Simulation summary

formula; symmetry; functional; result
GeSi5; P2/c; LDA; unit cell volume (12 atoms) 242.7 Å³
C10H8N6; P21/c; HSE06+D3; "unit cell volume 479.2 Å³; number of atoms in the cell 48"
GeTe2; P63mc; r2SCAN+D4; "unit-cell volume 173.4 Å³; number of atoms in the cell 6"
LaBiAl2O6; R32; PBE; "volume of the unit cell (hexagonal axes) 333.4 Å³; number of atoms in the cell 30; volume per atom 11.11 Å³"